Q: What does r2SCAN meta-GGA give for CsNa2LiH4 (Cmcm)?
A: The electrons per atom (filled shells, Cs 5p) is 6.0, the band centre from the valence band top (filled shells, Cs 5p) is -8.02 eV, the electrons per atom (filled shells, H 1s) is 1.6 and the band centre from the valence band top (filled shells, H 1s) is -0.98 eV.